HSE06 hybrid DFT run on monoclinic BiInSr2O2Te3 in Cm finished: d_avg (In site to first-shell neighbours) = 2.063 Å